Computed values

According to DFT (r2SCAN), tetragonal Rh₁₄ZnAl in P4/mmm has an energy above hull of 48 meV/atom, a cohesive energy of 5.24 eV/atom, a states at Fermi level of 0.96 per eV per atom, an unenhanced Sommerfeld coefficient of 36.2 mJ/(mol K²) and a density of 11.61 g/cm³.